First-principles data

Q: What does r²SCAN+SOC give for Cd8S2Te3Se3 (space group P1) (remark: doubtful: it includes the strain energy of another functional's geometry)?
A: The energy of mixing from Cd4SSe3 and Cd4STe3 in the Pmn21 structure is 5.919 meV/atom.